Calculations on In4As2PSb in I-4 with r²SCAN yield a frequency of the lowest Γ-point optical mode (negative values denote imaginary frequencies) of 52.20 cm^-1. With HSE, we obtain for AlPd3Pt4 in I4/mmm, No. 139 a frequency of the lowest Γ-point optical mode (negative values denote imaginary frequencies) of 74.71 cm^-1. Calculations on Ag2EuSi2 in I4/mmm, No. 139 with GGA-PBEsol yield a frequency of the lowest Γ-point optical mode (negative values denote imaginary frequencies) of 102.0 cm^-1. Calculations on NiPd8RuV2 in C2/m, No. 12 with PET-OMat-S (machine-learned potential) yield a frequency of the lowest Γ-point optical mode (negative values denote imaginary frequencies) of -67.58 cm^-1. With PET-OMat-S (machine-learned potential), we obtain for AgPdZr4 in P4/mmm, No. 123 a frequency of the lowest Γ-point optical mode (negative values denote imaginary frequencies) of 73.53 cm^-1. Calculations on CaCdCu4O6 in Pmm2 (-3% biaxial strain in the (100) plane) with GGA-PBEsol yield a frequency of the lowest Γ-point optical mode (negative values denote imaginary frequencies) of 83.77 cm^-1. Calculations on PdPtTiY in F-43m, No. 216 with MACE-MPA-0 (machine-learned potential) yield a frequency of the lowest Γ-point optical mode (negative values denote imaginary frequencies) of 39.85 cm^-1. With GGA-PBEsol, we obtain for Al4Ru2Sc3Ti3 in I4/mmm, No. 139 (under +2.25% shear between [100] and [001]) a frequency of the lowest Γ-point optical mode (negative values denote imaginary frequencies) of 125.3 cm^-1. Calculations on Li2Mg2P4Sr3 in P-3m1, No. 164 with GGA-PBEsol yield a frequency of the lowest Γ-point optical mode (negative values denote imaginary frequencies) of 71.67 cm^-1. Calculations on TiV3W8 in P-4m2, No. 115 with PET-OMat-S (machine-learned potential) yield a frequency of the lowest Γ-point optical mode (negative values denote imaginary frequencies) of 85.76 cm^-1. Calculations on HgS4Sb2 in C2/m, No. 12 with PET-OMat-S+D3(BJ) (machine-learned potential) yield a frequency of the lowest Γ-point optical mode (negative values denote imaginary frequencies) of 15.67 cm^-1. Calculations on Cu2MgS4Si in I-42m, No. 121 with GGA-PBEsol yield a frequency of the lowest Γ-point optical mode (negative values denote imaginary frequencies) of 82.99 cm^-1, an orientationally averaged electronic relative permittivity ε_r,∞ of 6.945, a long-wavelength refractive index n_∞ averaged over polarisation directions of 2.635 and an optical anisotropy Δn (n_e − n_o) of 0.088. Calculations on RbKZnSn in P21/m (+3.6% biaxial strain in the (001) plane) with DFT-LDA yield a frequency of the lowest Γ-point optical mode (negative values denote imaginary frequencies) of 43.54 cm^-1. With PET-OMat-S (machine-learned potential), we obtain for FeIrNi6 in P4/mmm, No. 123 a frequency of the lowest Γ-point optical mode (negative values denote imaginary frequencies) of 119.6 cm^-1. With PET-MAD-S 1.6 (machine-learned potential), we obtain for B4TaZr in Immm, No. 71 a frequency of the lowest Γ-point optical mode (negative values denote imaginary frequencies) of 155.6 cm^-1. With N12, we obtain for tetragonal YC2 in I4/mmm a frequency of the lowest Γ-point optical mode (negative values denote imaginary frequencies) of 333.8 cm^-1.